Calculated properties

S4 Se4 Sn3 Zr1 in P3m1 | r²SCAN+D3(BJ) | unit cell volume 297.2 Å³ | number of atoms in the cell 12
Ba5 Ca1 Sr2 in Pmc2₁ | r²SCAN | unit cell volume 981.1 Å³ | number of formula units Z 2
wurtzite BeO | HSE06 | unit cell volume (Z = 2) 27.24 Å³
Al | MACE-MPA-0 (machine-learned potential) | unit cell volume 65.88 Å³ | number of atoms in the cell 4 | volume per atom 16.47 Å³
Al2 Pb1 S4 in Cccm | r²SCAN+rVV10 | unit cell volume 642.6 Å³ | number of atoms in the cell 28
Cu1 Mg1 S3 Sc1 in R3m | HSE06 | unit cell volume (hexagonal axes, 36 atoms) 660.2 Å³
SrCuSF in Cmme | r²SCAN | unit cell volume (16 atoms) 291.2 Å³ | volume per atom 18.20 Å³
Ag1 F5 Mg1 Zn1 in C2/c | r²SCAN | unit cell volume (32 atoms) 420.8 Å³
Ga1 In3 Se2 Te2 in P3m1 | PBE+D3(BJ) | unit cell volume 492.6 Å³ | number of atoms in the cell 16 | volume per atom 30.79 Å³
Al5 Cr1 Cu2 Mn4 Si6 in R-3m | r²SCAN | unit cell volume (hexagonal axes) 770.0 Å³ | number of formula units Z 3
Al3 Ga2 N6 Y1 in Cm | PET-OMat-S (machine-learned potential) | unit cell volume 291.6 Å³ | number of formula units Z 2
Ca1 Cu1 F4 in I4/mcm | HSE06 | unit cell volume (Z = 4) 304.8 Å³